Calculated properties

When the (1 1 2) Cl1 Cs1 F3 Sb1 surface (I-42m, no. 121) (terminated by a half-occupied layer of Cl over Cs, from the bulk band edges) is calculated with r²SCAN, the surface electron affinity is 1.89 eV.

When Au1 Ge3 Ni4 Y2 (P-4m2, no. 115) is calculated with r²SCAN, the states at Fermi level with spin-orbit coupling is 0.65 per eV per atom.

When Gd1 Mn1 Si1 (P4/nmm, no. 129) (ε_biax = +0.5% in the (100) plane) is calculated with PBEsol+DMFT (remark: 4f levels left out), the theoretical band gap is 0.00 eV.

Experimentally, Fe2TiO4 (Fd-3m) has a band gap of 2.2 eV. When iron orthotitanate (Imma, no. 74) is calculated with B3LYP, the theoretical least direct gap is 1.75 eV.

We ran r2SCAN+U on Cl2 Mn1 O6 Sb4 (P212121, no. 19) and found that its Curie Weiss temperature is -2.9 K.

We ran r²SCAN on Mn1 P2 Rh1 (Pmc21, no. 26) and found that its resistivity times mean free path along worst axis is 34.0 ×10⁻¹⁶ Ω m².

We ran r²SCAN on CaYPd2Al4 (Amm2) and found that its permittivity at 633 nm (ε1) is -2.4 and its permittivity at 633 nm (ε2) is 18.

We ran r²SCAN on Mg2ScPN4 (Pmn21) and found that its field gradient Vzz (Mg) is -0.85 ×10²¹ V/m², its field gradient's asymmetry (Mg) is 0.89, its quadrupole coupling size (Mg) is 4.11 MHz, its highest NQR line (Mg) is 1.11 MHz, its field gradient Vzz (Sc) is 4.02 ×10²¹ V/m² and its field gradient's asymmetry (Sc) is 0.91.

We ran GGA-PBEsol on the (3 1 -1) N3 Sc1 Zr3 surface (Cm, no. 8) and found that its surface energy is 1.63 J/m².

When kesterite Ag2ZnGeS4 (I-4, no. 82) is calculated with r2SCAN + SOC, the undoped Seebeck coefficient (a, 900 K) is -594 μV/K and the undoped Seebeck coefficient (c, 900 K) is -657 μV/K.

We ran r²SCAN on Al1 Ca6 Mg3 (P21/m, no. 11) and found that its theoretical band gap is 0.00 eV.

We ran r2SCAN+U+rVV10 on Mn2 O6 Pd1 (P-31m, no. 162) and found that its mean on site force constant (Mn) is 430 N/m, its mean on site force constant (Pd) is 627 N/m and its mean on site force constant (O) is 247 N/m.

When TbH3 (hexagonal, P-3c1) is measured, the density is 6.81 g/cm³. When TbH3 (P-3c1) is calculated with r²SCAN, the density is 6.94 g/cm³ and the energy above competing phases is -74 meV/atom.

We ran HSE on Ta4VW (Pmmm) (2 + 2 superlattice) and found that its volume is 16.9 Å³ per atom.

We ran r²SCAN on L12 Pt3Al (ε_biax = +1.6% in the (110) plane) and found that its density of states within about 0.2 eV of the Fermi level is 0.665 states/eV per atom, its mean Fermi velocity is 3.986 10⁵ m/s, its energy relative to the unstrained cell is 9.726 meV/atom and its mean in-plane stress, positive in tension is 6.481 GPa.

When Cs1 O3 Sb1 (R-3, no. 148) is calculated with r2SCAN+rVV10, the quadrupole coupling size (Sb) is 17.4 MHz, the highest NQR line (Sb) is 5.21 MHz, the field gradient Vzz (O) is 9.09 ×10²¹ V/m², the field gradient's asymmetry (O) is 0.75, the quadrupole coupling size (O) is 5.63 MHz and the highest NQR line (O) is 1.55 MHz.

We ran LDA on Co3 U1 (R-3m, no. 166) (ε_biax = +3% in the (0001) plane) and found that its density of states within about 0.4 eV of the Fermi level is 1.659 states/eV per atom, its energy relative to the unstrained cell is 29.94 meV/atom and its mean in-plane stress, positive in tension is 12.20 GPa.

When a neutral Va_Pt center (site 1 of 3) in Cu1 Pt5 (Cmmm, no. 65) (Pt-rich environment, 36 atoms per supercell) is calculated with GGA-PBEsol, the formation energy is 1.54 eV.

When Br1 Cl1 H1 Sc1 (P-6m2, no. 187) is calculated with r2SCAN+rVV10, the theoretical band gap is 2.93 eV.

We ran r2SCAN+rVV10 on Nb1 O6 Sn1 Ta1 (Cm, no. 8) and found that its formation energy is -2.61 eV per atom.

When the (1 0 0) Be13 Sr1 surface (Fm-3c, no. 226) (terminated by Sr over 2 Be and, on the other side, terminated by 2 Be over 2 Be and 5 Be) is calculated with r²SCAN, the mean surface energy is 1.79 J/m² and the mean tensile surface stress averaged over directions is 1.7 N/m.

We ran r²SCAN on Mg3 Rh4 Sb1 (R-3m, no. 166) and found that its reflectance (450 nm) is 51 %, its reflectance (550 nm) is 53 %, its reflectance (633 nm) is 54 % and its reflectance (650 nm) is 55 %.

We ran r2SCAN + SOC on Fe1 Mn1 Ta2 (Fm-3m, no. 225) and found that its magnetic anisotropy constant is 3.64 MJ/m³ and its magnetic anisotropy energy is 1.3 meV per magnetic atom.

We ran r2SCAN+rVV10 on silver indium sulfide (101) (I-42d) grown on zinc tin phosphide (101) (I-42d), fit 2 (remark: this method missed its lab check) and found that its valence offset (film less substrate) is -0.13 eV and its conduction offset (film less substrate) is -0.62 eV.

When ZrRuN (P4/nmm) is calculated with r²SCAN (remark: without LO-TO splitting), the highest zone-center phonon is 613 cm⁻¹.

When SrTiN2 (P4/nmm) is calculated with r2SCAN + SOC (remark: The undoped crystal's own electrons and holes change the coefficient by 10 μV/K or more up to 10¹⁸ per cm³ at 900 K, and the second set's often at heavier doping and lower temperature too. Those values hang on the gap, and on giving electrons and holes the same relaxation time. r2SCAN usually makes a gap too narrow. HSE06 gives these bands a gap of 1.94 eV), the undoped Seebeck coefficient (600 K) is -310 μV/K and the undoped Seebeck coefficient (900 K) is -187 μV/K.

When ordered Hg0.25Cd0.75Se (Pmn21, no. 31) is calculated with r2SCAN+rVV10 and r2SCAN, the elastic constant (C11) is 72.4 GPa, the elastic constant (C12) is 47.5 GPa, the elastic constant (C13) is 40.2 GPa, the elastic constant (C22) is 72.5 GPa, the elastic constant (C23) is 40.3 GPa and the elastic constant (C33) is 83.5 GPa.

When a gallium antimonide/InSb0.125As0.875 heterostructure on a (001) Al0.75Ga0.25Sb substrate is calculated with HSE06 + SOC, the electron barrier from the first layer into the second is -0.825 eV, the hole barrier from the first layer into the second is 0.440 eV, the theoretical first layer's gap is 0.503 eV and the theoretical second layer's gap is 0.118 eV.

We ran r2SCAN+rVV10 on C18H10Cl8CuF4N2S2 (P-1, no. 2) and found that its field gradient Vzz (N) is -5.26 ×10²¹ V/m², its field gradient's asymmetry (N) is 0.17, its quadrupole coupling size (N) is 2.60 MHz, its highest NQR line (N) is 2.06 MHz, its field gradient Vzz (Cu) is -4.20 ×10²¹ V/m² and its field gradient's asymmetry (Cu) is 0.23.

When Cr2NiRu (P4/mmm) is calculated with r²SCAN, the Neel temperature is 1210 K, the mean field temperature is 1590 K, the magnon bandwidth is 681 meV and the fastest magnon speed is 130 km/s.

When the trinickel diselenide (10-11) (R32)/zinc antimonate (100) (P42/mnm) interface is calculated with r2SCAN+rVV10, the shortest distance across is 1.88 Å and the interface dipole is -1.79 eV.

When La4 Ru1 Zn2 (C2/m, no. 12) is calculated with r²SCAN (remark: metallic, and in good metals electrons carry most of the heat), the bulk over shear modulus is 3.78, the longitudinal sound speed is 2.86 km/s, the transverse sound speed is 1.27 km/s, the mean sound speed is 1.43 km/s, the Debye temperature is 140 K and the minimum lattice thermal conductivity is 0.33 W/(m K).